Computed values

Q: What does PBEsol+DMFT give for ZrTiAs (zirconium titanium arsenide) (space group I4/mmm)?
A: The Sommerfeld parameter γ is 4.404 mJ/(mol K²).

Q: What does PET-OMAD-S (machine-learned potential) give for Sc<sub>2</sub>GaN<sub>3</sub> (scandium gallium nitride) (space group P-3m1)?
A: The entropy S at T = 298.15 K is 104.16 J/(mol K).

Q: What does r2SCAN give for Y<sub>2</sub>Pt intermetallic (space group Pnma)?
A: The energy above the ground-state hull is 0.0 meV per atom, the cohesive energy is 5.64 eV atom⁻¹, the total density of states (TDOS) at E<sub>F</sub> is 0.93 per eV per atom, the unrenormalized Sommerfeld coefficient γ<sub>0</sub> is 6.57 mJ/(mol K²), the calculated density is 8.20 g/cm3 and the formation energy with SOC is -0.991 eV atom⁻¹.

Task: estimate the r2SCAN result for Sc3Pt2Ga3 (space group P-62m).
Answer: energy above the ground-state hull 92 meV per atom, cohesive energy 4.95 eV atom⁻¹, total density of states (TDOS) at E<sub>F</sub> 0.52 per eV per atom, unrenormalized Sommerfeld coefficient γ<sub>0</sub> 9.92 mJ/(mol K²), calculated density 8.38 g/cm3 and formation energy with SOC -0.945 eV atom⁻¹

Task: estimate the PBEsol+DMFT result for TiAuGa intermetallic (space group P-6m2).
Answer: Sommerfeld parameter γ 7.092 mJ/(mol K²)

Q: What does r2SCAN give for Na<sub>5</sub>Al(PO<sub>4</sub>)<sub>2</sub>F<sub>2</sub> (space group P-3)?
A: The constant-volume heat capacity at 50 K is 49 J/(mol K), the constant-volume heat capacity at 100 K is 148 J/(mol K), the constant-volume heat capacity at 200 K is 266 J/(mol K), the constant-volume heat capacity at 298 K is 326 J/(mol K), the constant-volume heat capacity at 600 K is 403 J/(mol K) and the constant-volume heat capacity at 1000 K is 430 J/(mol K).

Task: estimate the r2SCAN result for HfZr<sub>3</sub>Fe<sub>8</sub> intermetallic (space group R3m).
Answer: energy above the ground-state hull 1 meV per atom, cohesive energy 5.28 eV atom⁻¹, total density of states (TDOS) at E<sub>F</sub> 0.55 per eV per atom, unrenormalized Sommerfeld coefficient γ<sub>0</sub> 15.6 mJ/(mol K²), calculated density 8.40 g/cm3 and formation energy with SOC -0.214 eV atom⁻¹

Task: estimate the r2SCAN result for Nb<sub>7</sub>Co<sub>6</sub> μ phase.
Answer: constant-volume heat capacity at 50 K 69 J/(mol K), constant-volume heat capacity at 100 K 191 J/(mol K), constant-volume heat capacity at 200 K 280 J/(mol K), constant-volume heat capacity at 298 K 303 J/(mol K), constant-volume heat capacity at 600 K 318 J/(mol K) and constant-volume heat capacity at 1000 K 322 J/(mol K)

Task: estimate the PBEsol+DMFT result for FeN<sub>4</sub> (iron nitride) (space group P-1) (-3% (001) biaxial strain).
Answer: Sommerfeld parameter γ 5.025 mJ/(mol K²)

Q: What does r2SCAN give for MnGa2S4 (space group I-4)?
A: The constant-volume heat capacity at 50 K is 39.9 J/(mol K), the constant-volume heat capacity at 100 K is 86.1 J/(mol K), the constant-volume heat capacity at 200 K is 137.9 J/(mol K), the constant-volume heat capacity at 298 K is 155.4 J/(mol K), the constant-volume heat capacity at 600 K is 169.4 J/(mol K) and the constant-volume heat capacity at 1000 K is 172.9 J/(mol K).

Task: estimate the r2SCAN+rVV10 result for a-Ga<sub>20</sub>Ge<sub>18</sub>Se<sub>12</sub>S<sub>50</sub> (remark: a learned potential made the glass).
Answer: vibrational entropy (300 K) 3.84 k_B per atom and zero-point vibrational energy 38.9 meV per atom

Task: estimate the ab initio molecular dynamics (r2SCAN, at a learned potential's melting point) result for Sc<sub>3</sub>Pt<sub>2</sub>In<sub>3</sub> intermetallic (space group P-62m).
Answer: latent heat of melting from ab initio MD 201.6 kJ/mol, solid-to-liquid volumetric change at the melting point 7.5 %, V<sub>solid</sub> at the calculated melting point T<sub>m</sub> (ab initio MD) 21.59 A^3/atom, melt density from ab initio molecular dynamics at the calculated melting temperature 7.78 g/cm3, mean atomic D<sub>liq</sub> at the calculated T<sub>m</sub> (ab initio MD) 1.1 10⁻⁵ cm²/s and N(E<sub>F</sub>) of the liquid at the calculated T<sub>m</sub> (AIMD) 0.64 per eV and atom

Q: What does r2SCAN give for Ca<sub>2</sub>Ag<sub>3</sub>Al<sub>2</sub> intermetallic (space group C2/m)?
A: The energy above the ground-state hull is 64 meV per atom, the cohesive energy is 3.10 eV atom⁻¹, the total density of states (TDOS) at E<sub>F</sub> is 0.43 per eV per atom, the unrenormalized Sommerfeld coefficient γ<sub>0</sub> is 7.14 mJ/(mol K²) and the calculated density is 4.93 g/cm3.

Q: What does PBEsol+DMFT give for ScCo<sub>2</sub>Ga<sub>2</sub> intermetallic (space group I4/mmm)?
A: The Sommerfeld parameter γ is 8.310 mJ/(mol K²).

Q: What does PET-OMAD-S (machine-learned potential) give for BeCd2STe2 (space group Cm)?
A: The minimum optical phonon frequency ω<sub>min</sub> at the Γ point (imaginary modes negative) is 45.39 cm^-1, the average linear thermal expansion coefficient at 300 K is 7.262 ppm/K, the macroscopic Grüneisen parameter at 300 K is 0.776, the C<sub>P</sub>(T = 300 K) is 137.46 J/(mol K) and the entropy S at T = 298.15 K is 222.54 J/(mol K).

Q: What does r2SCAN+rVV10 give for HgGeTe (space group P3m1)?
A: The energy above the ground-state hull is 131 meV per atom, the cohesive energy is 2.41 eV atom⁻¹, the total density of states (TDOS) at E<sub>F</sub> is 0.21 per eV per atom, the unrenormalized Sommerfeld coefficient γ<sub>0</sub> is 1.53 mJ/(mol K²), the calculated density is 8.21 g/cm3 and the formation energy with SOC is 0.031 eV atom⁻¹.

Task: estimate the r2SCAN result for Pd<sub>2</sub>AgTe (palladium silver telluride) (space group Fm-3m).
Answer: energy above the ground-state hull 102 meV per atom, cohesive energy 3.51 eV atom⁻¹, total density of states (TDOS) at E<sub>F</sub> 0.39 per eV per atom, unrenormalized Sommerfeld coefficient γ<sub>0</sub> 3.64 mJ/(mol K²), calculated density 10.55 g/cm3 and formation energy with SOC -0.163 eV atom⁻¹

Task: estimate the PBEsol, harmonic, at constant volume result for Sc8Te (space group I4/mmm).
Answer: harmonic C<sub>v</sub>(298 K) from PBEsol 214.2 J/(mol K)

Q: What does r2SCAN+rVV10 give for amorphous 54.9TiO<sub>2</sub>·35.2ZrO<sub>2</sub>·9.9La<sub>2</sub>O<sub>3</sub> (remark: a learned potential made the glass)?
A: The vibrational entropy (300 K) is 2.27 k_B per atom and the zero-point vibrational energy is 69.3 meV per atom.

Q: What does r2SCAN give for CaAuZn<sub>2</sub>Si (calcium gold zinc silicide) (space group I4mm)?
A: The energy above the ground-state hull is 0.0 meV per atom, the cohesive energy is 3.12 eV atom⁻¹, the total density of states (TDOS) at E<sub>F</sub> is 0.28 per eV per atom, the unrenormalized Sommerfeld coefficient γ<sub>0</sub> is 3.30 mJ/(mol K²), the calculated density is 7.05 g/cm3 and the formation energy with SOC is -0.509 eV atom⁻¹.

Q: What does r2SCAN give for Co<sub>2</sub>NiIrGa<sub>4</sub> intermetallic (space group R-3m)?
A: The energy above the ground-state hull is 37 meV per atom, the cohesive energy is 4.38 eV atom⁻¹, the total density of states (TDOS) at E<sub>F</sub> is 0.23 per eV per atom, the unrenormalized Sommerfeld coefficient γ<sub>0</sub> is 4.40 mJ/(mol K²), the calculated density is 10.71 g/cm3 and the formation energy with SOC is -0.301 eV atom⁻¹.

Task: estimate the r2SCAN+U result for orthorhombic perovskite NaNiF<sub>3</sub>.
Answer: vibrational entropy S<sub>vib</sub> at T = 50 K 6.5 J/(mol K), vibrational entropy S<sub>vib</sub> at T = 100 K 29.5 J/(mol K), vibrational entropy S<sub>vib</sub> at T = 200 K 80.0 J/(mol K), vibrational entropy S<sub>vib</sub> at T = 298 K 120.5 J/(mol K), vibrational entropy S<sub>vib</sub> at T = 600 K 201.0 J/(mol K) and vibrational entropy S<sub>vib</sub> at T = 1000 K 263.0 J/(mol K)

Task: estimate the r2SCAN+rVV10 result for Cs<sub>2</sub>Hg<sub>3</sub>Se<sub>4</sub> (cesium mercury selenide) (space group Ibam).
Answer: vibrational entropy S<sub>vib</sub> at T = 50 K 131.4 J/(mol K), vibrational entropy S<sub>vib</sub> at T = 100 K 247.5 J/(mol K), vibrational entropy S<sub>vib</sub> at T = 200 K 388.8 J/(mol K), vibrational entropy S<sub>vib</sub> at T = 298 K 475.2 J/(mol K), vibrational entropy S<sub>vib</sub> at T = 600 K 630.9 J/(mol K) and vibrational entropy S<sub>vib</sub> at T = 1000 K 745.2 J/(mol K)

Q: What does r2SCAN give for MgCuGa2 (space group Cmcm)?
A: The energy above the ground-state hull is 0.0 meV per atom, the cohesive energy is 3.01 eV atom⁻¹, the total density of states (TDOS) at E<sub>F</sub> is 0.19 per eV per atom, the unrenormalized Sommerfeld coefficient γ<sub>0</sub> is 1.80 mJ/(mol K²) and the calculated density is 5.93 g/cm3.

Q: What does PBEsol+DMFT give for the YRhPO(100) surface (space group P4/nmm) (11.7 Å thin film)?
A: The Sommerfeld parameter γ is 1.248 mJ/(mol K²).

Task: estimate the r2SCAN result for YZn<sub>4</sub> intermetallic (space group Cmcm).
Answer: energy above the ground-state hull 10 meV per atom, cohesive energy 2.36 eV atom⁻¹, total density of states (TDOS) at E<sub>F</sub> 0.38 per eV per atom, unrenormalized Sommerfeld coefficient γ<sub>0</sub> 4.45 mJ/(mol K²) and calculated density 6.59 g/cm3

Task: estimate the PBEsol+DMFT result for Pd<sub>2</sub>RhAl<sub>3</sub> intermetallic (space group P-3m1).
Answer: Sommerfeld parameter γ 6.336 mJ/(mol K²)

Q: What does PBEsol give for Sc<sub>3</sub>GaO (scandium gallium oxide) (space group Pm-3m)?
A: The minimum optical phonon frequency ω<sub>min</sub> at the Γ point (imaginary modes negative) is 149.2 cm^-1, the average linear thermal expansion coefficient at 300 K is 10.50 ppm/K, the macroscopic Grüneisen parameter at 300 K is 1.564, the C<sub>P</sub>(T = 300 K) is 112.65 J/(mol K) and the entropy S at T = 298.15 K is 132.00 J/(mol K).

Q: What does PBEsol+DMFT give for Fe<sub>5</sub>BGe<sub>2</sub> (space group I4/mcm) (constrained to the Fe<sub>5</sub>BSi<sub>2</sub> lattice)?
A: The Sommerfeld parameter γ is 66.520 mJ/(mol K²).

Q: What does r2SCAN give for Eu5Sn3H (space group I4/mcm)?
A: The energy above the ground-state hull is 0.0 meV per atom, the cohesive energy is 3.34 eV atom⁻¹, the total density of states (TDOS) at E<sub>F</sub> is 1.14 per eV per atom, the unrenormalized Sommerfeld coefficient γ<sub>0</sub> is 24.21 mJ/(mol K²), the calculated density is 6.90 g/cm3 and the formation energy with SOC is -0.793 eV atom⁻¹.

Q: What does PBEsol+DMFT give for Y2CoZnC (space group P4/mmm)?
A: The Sommerfeld parameter γ is 9.100 mJ/(mol K²).

Task: estimate the r2SCAN+rVV10 result for SnBiSb<sub>2</sub> (tin bismuth antimonide) (space group R-3m).
Answer: energy above the ground-state hull 33 meV per atom, cohesive energy 2.88 eV atom⁻¹, total density of states (TDOS) at E<sub>F</sub> 0.50 per eV per atom, unrenormalized Sommerfeld coefficient γ<sub>0</sub> 4.72 mJ/(mol K²), calculated density 7.92 g/cm3 and formation energy with SOC 0.036 eV atom⁻¹